Calculated properties

Calculations on KMgAs (P4/nmm) with PBEsol yield a unit cell volume (Z = 2) of 158.5 Å³. With optB86b-vdW, we obtain for InSBr (Pmmn) a unit cell volume (Z = 2) of 158.3 Å³. Calculations on Zr5SiN8 (R-3m) with PBE yield a unit cell volume (hexagonal axes, 42 atoms) of 541.0 Å³. With HSE06, we obtain for KNaCu2Te2 (P-3m1) a unit cell volume of 159.6 Å³ and a number of formula units Z of 1. Calculations on TiNbCN (I41md) with SevenNet-0 (machine-learned potential) yield a unit cell volume (Z = 4) of 169.6 Å³. With r2SCAN, we obtain for Ba2HfS2Te2 (I4/mmm) a unit cell volume of 439.7 Å³ and a number of formula units Z of 2. With LDA, we obtain for Ge2Sn (Imm2) a unit cell volume of 304.3 Å³, a number of formula units Z of 4 and a volume per atom of 25.36 Å³. With r2SCAN, we obtain for Ca4Rh7Bi6 (Im-3m) a unit cell volume of 716.0 Å³, a number of atoms in the cell of 34 and a volume per atom of 21.06 Å³. With PET-OMat-S (machine-learned potential), we obtain for CGe3 (P-4m2) a unit cell volume of 69.68 Å³ and a number of atoms in the cell of 4. Calculations on HfPb (Pm-3m) with PBEsol yield a unit cell volume of 45.55 Å³, a number of formula units Z of 1 and a volume per atom of 22.77 Å³. Calculations on TaWCo6 (P-6m2) with PBE yield a unit cell volume of 94.61 Å³ and a number of atoms in the cell of 8. Calculations on Zn2ZrGe2 (Cmcm) with PET-OMAD-S (machine-learned potential) yield a unit cell volume of 322.7 Å³ and a number of formula units Z of 4. With r2SCAN, we obtain for CuGeO2 (P4/nmm) a unit cell volume of 112.2 Å³ and a number of formula units Z of 2. With r²SCAN+rVV10, we obtain for TlAgSe (Pnma) a unit cell volume (Z = 4) of 289.0 Å³. Calculations on MnAsO4 (Pnma) with r²SCAN+U yield a unit cell volume (Z = 4) of 301.2 Å³. With SevenNet-l3i5 (machine-learned potential), we obtain for CdTlN3O6 (R3) a unit cell volume (hexagonal axes, 33 atoms) of 494.1 Å³. With HSE06, we obtain for KBaAs (P63/mmc) a unit cell volume (6 atoms) of 201.0 Å³ and a volume per atom of 33.50 Å³. Calculations on LiCa2CeSeS3 (Cmcm) with r2SCAN yield a unit cell volume (Z = 4) of 728.0 Å³. Calculations on WRuB2 (Pmc21) with r2SCAN yield a unit cell volume of 80.24 Å³ and a number of formula units Z of 2. With optB88-vdW, we obtain for Cs2Rb3CuSb2 (R3m) a unit cell volume (hexagonal axes) of 962.7 Å³, a number of formula units Z of 3 and a volume per atom of 40.11 Å³. With r2SCAN, we obtain for MnRh2Cu (P4/mmm) a unit cell volume of 52.64 Å³ and a number of atoms in the cell of 4. Calculations on ScFeO3 (Amm2) with TM (remark: not the ground state) yield a unit cell volume (Z = 2) of 128.4 Å³. With PET-OMat-S (machine-learned potential), we obtain for RhAl2 (Cmcm) a unit cell volume (12 atoms) of 171.7 Å³. With r2SCAN, we obtain for Ce3Pd20Si6 (Fm-3m) a unit cell volume (116 atoms) of 1864 Å³.